Simulation summary

crystal, space group, functional, result
GeB2O3F2, "P31m, #157", r2SCAN+rVV10, energy above the hull (EAH) 0.0 meV/atom; E_coh per atom 5.84 eV per atom; crystal density 3.89 g/cm3
YCuMg14O16 (yttrium copper magnesium oxide), "P4/mmm, #123", r2SCAN, energy above the hull (EAH) 105 meV/atom; E_coh per atom 5.24 eV per atom; crystal density 3.95 g/cm3
PtPS, Pbcn, r2SCAN+rVV10, energy above the hull (EAH) 12 meV/atom; E_coh per atom 4.86 eV per atom; crystal density 7.70 g/cm3; spin-orbit-corrected formation energy per atom -0.585 eV per atom
CsI4 (cesium iodide), "P21/c, #14", r2SCAN+rVV10, energy above the hull (EAH) 0.0 meV/atom; E_coh per atom 2.09 eV per atom; crystal density 4.66 g/cm3; spin-orbit-corrected formation energy per atom -0.762 eV per atom
Tl4Sc3NpSe8 (thallium scandium neptunium selenide), "R-3m, #166", r2SCAN+rVV10, energy above the hull (EAH) 15 meV/atom; E_coh per atom 4.46 eV per atom; crystal density 7.07 g/cm3
NiPS3, C2/m, r2SCAN+rVV10, energy above the hull (EAH) 0.0 meV/atom; E_coh per atom 3.97 eV per atom; crystal density 3.33 g/cm3
Pb2LaF11 (lead lanthanum fluoride), "Ibam, #72", r2SCAN, energy above the hull (EAH) 13 meV/atom; E_coh per atom 4.12 eV per atom; crystal density 5.52 g/cm3; spin-orbit-corrected formation energy per atom -2.706 eV per atom
CsNa2LiH4 (cesium sodium lithium hydride), "Cmcm, #63", r2SCAN, energy above the hull (EAH) 36 meV/atom; E_coh per atom 2.01 eV per atom; crystal density 2.35 g/cm3